formula	space group	functional	remark	K/μ	speed of longitudinal sound waves [km s⁻¹]	transverse elastic wave velocity v_t [km s⁻¹]	average elastic wave velocity v_m [km s⁻¹]	characteristic Debye temperature Θ [K]	amorphous limit of the lattice thermal conductivity [W/(m·K)]
MgSc8S4	I4/m, no. 87	r2SCAN meta-GGA	metallic, and in good metals electrons carry most of the heat	1.84	6.28	3.53	3.92	423	0.97
CoPt4Zn	P4/mmm, no. 123	r2SCAN meta-GGA	metallic, and in good metals electrons carry most of the heat	2.75	4.43	2.19	2.46	302	0.83